| compound | symmetry | functional | result |
|---|---|---|---|
| rhombohedral TiZrN2 | R-3m | optB88-vdW | unit cell volume (hexagonal axes) 130.3 Å³; number of formula units Z 3 |
| monoclinic B2NSb | C2/m | rev-vdW-DF2 | unit cell volume (Z = 4) 206.4 Å³ |
| tetragonal Ho4Sb3 | I4/mmm | PBEsol | unit cell volume 765.2 Å³; number of formula units Z 4 |
| MgScTi2CN3 | R3m | r2SCAN | unit cell volume (hexagonal axes, 24 atoms) 247.2 Å³ |
| RbFeO(SO4) | P21 | r2SCAN | unit cell volume 275.4 Å³; number of atoms in the cell 16 |
| GaAlNSb | R3m | rev-vdW-DF2 | unit cell volume (hexagonal axes) 222.8 Å³; number of formula units Z 3; volume per atom 18.57 Å³ |
| cubic Ag4SO4Te | P213 | r2SCAN | unit cell volume (40 atoms) 668.0 Å³ |
| hexagonal Sc2Y | P6/mmm | r2SCAN | unit cell volume (3 atoms) 83.55 Å³ |
| Hg3Cl2 | I4/mmm | r²SCAN+D3 | unit cell volume (10 atoms) 323.0 Å³; volume per atom 32.30 Å³ |
| monoclinic BeCdZn2S2Te2 | Pm | PET-OMAD-S+D3(BJ) (machine-learned potential) | unit cell volume 180.8 Å³; number of formula units Z 1 |
| hexagonal SnAs | P63/mmc | MACE-MPA-0 (machine-learned potential) | unit cell volume 98.71 Å³; number of formula units Z 2; volume per atom 24.68 Å³ |
| monoclinic C14H10 | P21 | r²SCAN+D3(BJ) | unit cell volume (48 atoms) 453.0 Å³; volume per atom 9.438 Å³ |